X2-scandium monosilicate / DFT-r2SCAN / density: 3.51 g/cm³ / decomposition energy ΔEd (compound minus competing phases): 15 meV per atom / cohesive energy (E_coh): 6.92 eV/atom; vs lab value: density = 3.49 g/cm³
YPdAuSi2 (#119) / DFT-r2SCAN / reflectivity at 450 nm: 42 % / reflectivity at 550 nm: 46 % / reflectivity at 633 nm: 51 % / reflectivity at 650 nm: 51 %
Ca2Au3Ga6 (#189) / DFT-r2SCAN / hyperbolic window width: 0.00 eV / average interband ε₂ between 800 and 2500 nm: 51
La4CoO8 (#15) / DFT-HSE06 / calculated bandgap energy: 2.66 eV
W2Si (#140) / DFT-r2SCAN / average energy of a set of vacancies: 1.85 eV
SrRhPdSn2 (#129) / DFT-r2SCAN / Fermi-level DOS including spin-orbit effects: 0.39 per eV per atom
amorphous Si69Sr31 oxynitride with 60% N / r2SCAN+rVV10 (remark: a learned potential made the glass) / density: 3.497 g/cm³ / elastic modulus (E): 122.358 GPa / avg. CN of cations: 4.912 / average bond length d_avg: 2.138 Å / formation energy per atom (E_form): -1.960 eV/atom
KLi2AcCl6 (#146) / r2SCAN+rVV10 / energy offset between the first and second valence bands: 0.03 eV
Sr2Ca4La (#156), neutral missing Ca atom (next to 6 Ca and 6 Sr), simulation box of 28 atoms / r2SCAN+SOC / electronic DOS in a window of about ±0.4 eV centered on the Fermi energy: 1.335 states/eV per atom
ScP3O9 (Cc), electrons / HSE06+SOC (remark: The electrons are so heavy that they may hop rather than move in bands, which the calculation assumes) / maximum PF/τ at 300 K: 5.5 ×10¹⁰ W/(m K² s) / maximum PF/τ at 600 K: 5.5 ×10¹⁰ W/(m K² s) / maximum PF/τ at 900 K: 4.8 ×10¹⁰ W/(m K² s)
Ag2AuSiSe4 (#121) / r2SCAN+rVV10 (remark: metallic, and in good metals electrons carry most of the heat) / bulk modulus divided by modulus of rigidity: 5.14 / longitudinal acoustic velocity: 3.48 km s⁻¹ / vt: 1.37 km s⁻¹ / vm: 1.55 km s⁻¹ / θD: 159 K / minimum lattice thermal conductivity: 0.41 W m-1 K-1
NbSbP2O10 (#99), +1.6% biaxial strain parallel to (001) / DFT-r2SCAN / energy difference ΔE with respect to the unstrained lattice: 7.318 meV per atom / avg. in-plane stress (+ = tension): 6.158 GPa